DFT results

When Cs2PdSe2 (No. 71) is calculated with r2SCAN+rVV10, the formation energy is -1.08 eV/atom.

We ran r²SCAN on SrCa2F7 (No. 12) and found that its formation energy is -3.75 eV/atom.

We ran r²SCAN on LaPd5Ga7 (No. 44) and found that its formation energy is -0.61 eV/atom.

When Hg2SnS2Br2 (No. 14) is calculated with r2SCAN+rVV10, the formation energy is -0.50 eV/atom.

When HfTa2N (No. 129) is calculated with r2SCAN-L, the formation energy is -0.89 eV/atom.

We ran MACE-MPA-0+D3(BJ) (machine-learned potential) on Pb2TiSnO6 (No. 25) and found that its formation energy is -2.07 eV/atom.

We ran r²SCAN on YAu5Al2 (No. 71) and found that its formation energy is -0.52 eV/atom.

When Hf2Si (No. 140) is calculated with r²SCAN, the formation energy is -0.79 eV/atom. In the lab, it shows a formation enthalpy of -190 kJ/mol (298 K).